Computed values

MgHg3Te4 in I-42m was studied in r²SCAN + SOC (remark: The undoped crystal's own electrons and holes change the coefficient by 10 μV/K or more up to 10¹⁸ per cm³ at 300 K, up to 10¹⁹ at 600 K and up to 10¹⁹ at 900 K, and the second set's often at heavier doping and lower temperature too. Those values, of which some even have their sign reversed, hang on the gap, and on giving electrons and holes the same relaxation time. r2SCAN usually makes a gap too narrow. HSE06 gives these bands a gap of 0.54 eV), where its Seebeck tensor component Saa at room temperature without doping equals -266 μV/K, its Seebeck tensor component Saa at 600 K without doping equals -142 μV/K, its Seebeck tensor component Saa at 900 K without doping equals -105 μV/K, its Seebeck coefficient along c at zero doping and T = 300 K equals -261 μV/K, its Seebeck coefficient along c at zero doping and T = 600 K equals -138 μV/K and its Seebeck coefficient along c at zero doping and T = 900 K equals -101 μV/K.
AlIn2Sb3 in I-4m2, tetragonal was studied in r²SCAN + SOC (remark: The undoped crystal's own electrons and holes change the coefficient by 10 μV/K or more up to 10¹⁹ per cm³ at 900 K, and the second set's often at heavier doping and lower temperature too. Those values hang on the gap, and on giving electrons and holes the same relaxation time. r2SCAN usually makes a gap too narrow. HSE06 gives these bands a gap of 0.70 eV), where its Seebeck tensor component Saa at room temperature without doping equals -604 μV/K, its Seebeck tensor component Saa at 600 K without doping equals -331 μV/K, its Seebeck tensor component Saa at 900 K without doping equals -254 μV/K, its Seebeck coefficient along c at zero doping and T = 600 K equals -303 μV/K and its Seebeck coefficient along c at zero doping and T = 900 K equals -215 μV/K.
Within r²SCAN + SOC, 3R-molybdenum disulfide (remark: The undoped crystal's own electrons and holes change the coefficient by 10 μV/K or more up to 10¹⁸ per cm³ at 900 K, and the second set's often at heavier doping and lower temperature too. Those values hang on the gap, and on giving electrons and holes the same relaxation time. r2SCAN usually makes a gap too narrow. HSE06 gives these bands a gap of 1.41 eV) is found to have a Seebeck tensor component Saa at 600 K without doping of -145 μV/K, a Seebeck tensor component Saa at 900 K without doping of -70 μV/K, a Seebeck coefficient along c at zero doping and T = 600 K of 186 μV/K and a Seebeck coefficient along c at zero doping and T = 900 K of 81 μV/K.
WY3B7 in Cmcm, orthorhombic was studied in HSE06 + SOC, where its Seebeck tensor component Saa at room temperature without doping equals -33 μV/K, its Seebeck tensor component Saa at 600 K without doping equals -18 μV/K, its Seebeck tensor component Saa at 900 K without doping equals -15 μV/K, its Sb (undoped, 300 K) equals -17 μV/K, its Sb (undoped, 600 K) equals -8 μV/K and its Sb (undoped, 900 K) equals -10 μV/K.
Rh3DyC in Pm-3m, cubic was studied in HSE06, where its intrinsic thermopower at room temperature equals -6 μV/K, its intrinsic thermopower at 600 K equals -11 μV/K and its intrinsic thermopower at 900 K equals -6 μV/K.
CdZn2O3 in Cc was studied in r²SCAN + SOC (remark: The undoped crystal's own electrons and holes change the coefficient by 10 μV/K or more up to 10¹⁸ per cm³ at 600 K and up to 10¹⁹ at 900 K, and the second set's often at heavier doping and lower temperature too. Those values, of which some even have their sign reversed, hang on the gap, and on giving electrons and holes the same relaxation time. r2SCAN usually makes a gap too narrow. HSE06 gives these bands a gap of 1.72 eV), where its undoped Seebeck coefficient along the best-conducting direction at room temperature equals -770 μV/K, its undoped Seebeck coefficient along the best-conducting direction at 600 K equals -358 μV/K, its undoped Seebeck coefficient along the best-conducting direction at 900 K equals -228 μV/K, its Seebeck coefficient α without doping (second most conductive axis, T = 300 K) equals -813 μV/K, its Seebeck coefficient α without doping (second most conductive axis, T = 600 K) equals -370 μV/K and its Seebeck coefficient α without doping (second most conductive axis, T = 900 K) equals -236 μV/K.
Within HSE06 + SOC, ScCuCaTe2Se in Cmcm, orthorhombic is found to have an intrinsic thermopower at 600 K of 59 μV/K and an intrinsic thermopower at 900 K of 38 μV/K.
silicon ditelluride (SiTe2) in P21/c, monoclinic was studied in HSE06 + SOC, where its intrinsic thermopower at 600 K equals -150 μV/K and its intrinsic thermopower at 900 K equals -170 μV/K.